| Compound | Space group | Functional | Result |
|---|---|---|---|
| InGa2YN4 | P-42m | LDA | volume of the unit cell (8 atoms) 107.7 Å³; volume per atom 13.46 Å³ |
| MgH2 | Cmce | r2SCAN | unit cell volume (12 atoms) 143.6 Å³; volume per atom 11.97 Å³ |
| ZnSn₂Se₅ | P-1 | r²SCAN+rVV10 | unit cell volume 401.8 Å³; number of formula units Z 2; volume per atom 25.11 Å³ |
| Y2AsBi | P4/nmm | HSE06 | volume of the unit cell 255.7 Å³; number of atoms in the cell 8 |
| SrPdGe₃ | I4mm | BEEF-vdW | unit cell volume (10 atoms) 217.1 Å³; volume per atom 21.71 Å³ |
| SrCd4Ge3 | P4/mmm | HSE12s+SOC | cell volume (Z = 1) 191.5 Å³ |
| ordered Pd₂Ge₀.₅Si₀.₅ | P-6 | PBE | cell volume V 268.6 Å³; number of atoms in the cell 18; volume per atom 14.92 Å³ |
| TiSn₃S₈ | R-3m | r2SCAN | conventional cell volume (hexagonal axes) 824.0 Å³; number of formula units Z 3 |
| LiMgH3 | R3c | r2SCAN | unit cell volume (hexagonal axes, Z = 6) 280.8 Å³ |
| Pt₅Sn | Cmmm | PBEsol | conventional cell volume (12 atoms) 188.5 Å³; volume per atom 15.71 Å³ |
| CdB₂C₈N₈ | P-3m1 | r²SCAN+D3(BJ) | volume of the unit cell (19 atoms) 305.9 Å³ |
| NaLiMgSe₂ | I-4m2 | vdW-DF-cx | unit cell volume 236.3 Å³; number of formula units Z 2; volume per atom 23.63 Å³ |